Simulation summary

| crystal | space group | method | result |
|---|---|---|---|
| Mo2WO9 | Cmmm | GGA-PBE | volume of the conventional unit cell 365.7 Å³; number of atoms in the cell 24 |
| CoNiSi₂ | #146 | r²SCAN | volume of the conventional unit cell (hexagonal axes) 517.4 Å³; number of atoms in the cell 48 |
| GeInLaPt | #71 | r²SCAN | volume of the conventional unit cell 734.7 Å³; number of formula units Z 8 |
| Al₂IrNi₃Ru₆ | #156 | GGA-PBEsol | volume of the conventional unit cell (Z = 1) 154.9 Å³ |
| Cu₃F₆Ni | #12 | r2SCAN+U | volume of the conventional unit cell 268.8 Å³; number of formula units Z 2 |
| CaNiOS | #36 | MACE-MPA-0 (machine-learned potential) | volume of the conventional unit cell 277.3 Å³; number of formula units Z 4 |
| CuIr₆Ru | #123 | r²SCAN | volume of the conventional unit cell 111.0 Å³; number of formula units Z 1; volume per atom 13.87 Å³ |
| AuBa₂ | #12 | PET-MAD-S 1.6 (machine-learned potential) | volume of the conventional unit cell (Z = 2) 249.4 Å³; volume per atom 41.57 Å³ |
| CdMgO₄Zn₂ | #38 | DFT-LDA | volume of the conventional unit cell 210.2 Å³; number of formula units Z 2; volume per atom 13.14 Å³ |
| CoGeIrMo | #216 | r²SCAN | volume of the conventional unit cell 213.0 Å³; number of atoms in the cell 16 |
| GeO₄Ti | #216 | PET-OMat-S (machine-learned potential) | volume of the conventional unit cell 555.4 Å³; number of atoms in the cell 24 |
| LaP₂Ru₂ | #139 | r²SCAN | volume of the conventional unit cell 177.9 Å³; number of formula units Z 2; volume per atom 17.79 Å³ |
| Ba₉Fe₃N₁₀ | #176 | r²SCAN | volume of the conventional unit cell (Z = 2) 928.8 Å³ |
| Ag₄BaSe₃ | #63 | r²SCAN | volume of the conventional unit cell (32 atoms) 775.0 Å³ |
| Mg2Ni | I4/mcm | r²SCAN | volume of the conventional unit cell 201.6 Å³; number of formula units Z 4 |
| ordered Al₀.₅In₁.₅Ge₂O₇ | #166 | GGA-PBEsol | volume of the conventional unit cell (hexagonal axes) 676.6 Å³; number of atoms in the cell 66; volume per atom 10.25 Å³ |
| ordered Cd₀.₂₅Hg₀.₇₅S₀.₇₅Se₀.₂₅ | #160 | r2SCAN+rVV10 | volume of the conventional unit cell (hexagonal axes, 24 atoms) 630.6 Å³ |
| HgAsO3 | P-31m | r2SCANh | volume of the conventional unit cell (Z = 2) 155.3 Å³ |
| ZrSiO4 | P21/c | r²SCAN | volume of the conventional unit cell 120.6 Å³; number of atoms in the cell 12; volume per atom 10.05 Å³ |
| GeSb₂SnTe₅ | #8 | PET-OMAD-S (machine-learned potential) | volume of the conventional unit cell (18 atoms) 558.2 Å³ |
| SrMg4O5 | C2/m | GGA-PBEsol | volume of the conventional unit cell 223.3 Å³; number of formula units Z 2 |
| C₄H₆Se | #15 | DFT-LDA | volume of the conventional unit cell 1272 Å³; number of atoms in the cell 132; volume per atom 9.639 Å³ |
| AuPY | #187 | HISS | volume of the conventional unit cell 59.31 Å³; number of atoms in the cell 3; volume per atom 19.77 Å³ |
| ordered GaP₀.₆₂₅As₀.₂₅Sb₀.₁₂₅ | #160 | PET-OMAD-S (machine-learned potential) | volume of the conventional unit cell (hexagonal axes) 1040 Å³; number of atoms in the cell 48 |
| Ti2Pt3Cu4 | C2/m | r²SCAN | volume of the conventional unit cell (Z = 2) 246.1 Å³; volume per atom 13.67 Å³ |
| olivine-type GeMg₂Se₄ | - | HSE | volume of the conventional unit cell (28 atoms) 673.1 Å³; volume per atom 24.04 Å³ |
| AsB₆N₅ | #38 | PBE+D3(BJ) | volume of the conventional unit cell (24 atoms) 241.0 Å³ |
| Ca₂O₆SnTi | #38 | GGA-PBE | volume of the conventional unit cell (20 atoms) 260.0 Å³; volume per atom 13.00 Å³ |
| ordered In₀.₅Ga₀.₅S | #186 | r2SCAN+rVV10 | volume of the conventional unit cell (8 atoms) 191.2 Å³ |
| CuGe₂YZn | #107 | GGA-PBEsol | volume of the conventional unit cell 174.9 Å³; number of atoms in the cell 10 |
| SeTe | #5 | GGA-PBE | volume of the conventional unit cell (Z = 6) 378.9 Å³ |
| ordered Hf₀.₅Zr₀.₅SiSe₄ | #119 | GGA-PBE | volume of the conventional unit cell 605.8 Å³; number of atoms in the cell 24 |